Calculated properties

monoclinic AsOF (P2<sub>1</sub>, #4)
functional: r²SCAN and r²SCAN+rVV10
remark: signs depend on the cell's orientation
electronic contribution to the electro-optic coefficient r52: -0.09 pm/V
electronic contribution to the electro-optic coefficient r63: -0.08 pm/V
electronic contribution to the electro-optic coefficient r12: -0.10 pm/V
electronic contribution to the electro-optic coefficient r43: 0.15 pm/V
electronic contribution to the electro-optic coefficient r41: -0.08 pm/V
electronic contribution to the electro-optic coefficient r22: 0.07 pm/V

Al5P3S3 (Pmm2)
functional: DFT-r2SCAN
remark: signs depend on the cell's orientation
electronic contribution to the electro-optic coefficient r23: 1.34 pm/V
electronic contribution to the electro-optic coefficient r51: -1.16 pm/V
electronic contribution to the electro-optic coefficient r42: 1.30 pm/V
electronic contribution to the electro-optic coefficient r33: -0.37 pm/V

rhombohedral Ag<sub>2</sub>GeTeO<sub>6</sub> (R3, #146)
functional: DFT-r2SCAN
remark: signs depend on the cell's orientation
electronic contribution to the electro-optic coefficient r33: 1.54 pm/V
electronic contribution to the electro-optic coefficient r22: 0.14 pm/V
electronic contribution to the electro-optic coefficient r41: 0.00 pm/V
electronic contribution to the electro-optic coefficient r51: 0.25 pm/V
electronic contribution to the electro-optic coefficient r11: -0.03 pm/V
electronic contribution to the electro-optic coefficient r13: 0.25 pm/V

trigonal ZnGeSe<sub>2</sub> (P3m1, #156)
functional: r²SCAN and r²SCAN+rVV10
remark: signs depend on the cell's orientation
electronic contribution to the electro-optic coefficient r51: 2.30 pm/V
electronic contribution to the electro-optic coefficient r33: 4.15 pm/V
electronic contribution to the electro-optic coefficient r22: -1.88 pm/V
electronic contribution to the electro-optic coefficient r13: 1.98 pm/V

tetragonal ordered Sr<sub>0.5</sub>Ca<sub>0.5</sub>MoO<sub>4</sub> (I-4m2, #119)
functional: DFT-r2SCAN
remark: signs depend on the cell's orientation
electronic contribution to the electro-optic coefficient r13: 0.11 pm/V
electronic contribution to the electro-optic coefficient r51: 0.10 pm/V

Ca4DyO(BO3)3 (Cm)
functional: DFT-r2SCAN
remark: signs depend on the cell's orientation
electronic contribution to the electro-optic coefficient r62: -0.76 pm/V
electronic contribution to the electro-optic coefficient r33: 0.29 pm/V
electronic contribution to the electro-optic coefficient r21: -0.77 pm/V
electronic contribution to the electro-optic coefficient r42: -0.49 pm/V
electronic contribution to the electro-optic coefficient r31: 0.40 pm/V
electronic contribution to the electro-optic coefficient r11: 0.27 pm/V

Rb2S5 (P212121)
functional: r²SCAN and r²SCAN+rVV10
remark: signs depend on the cell's orientation
electronic contribution to the electro-optic coefficient r41: 0.59 pm/V
electronic contribution to the electro-optic coefficient r52: 0.51 pm/V
electronic contribution to the electro-optic coefficient r63: 0.53 pm/V

orthorhombic ZrSnSe<sub>4</sub> (Imm2, #44)
functional: r²SCAN and r²SCAN+rVV10
remark: signs depend on the cell's orientation
electronic contribution to the electro-optic coefficient r51: 1.07 pm/V
electronic contribution to the electro-optic coefficient r33: -1.19 pm/V
electronic contribution to the electro-optic coefficient r23: 2.72 pm/V
electronic contribution to the electro-optic coefficient r13: 0.77 pm/V
electronic contribution to the electro-optic coefficient r42: 4.25 pm/V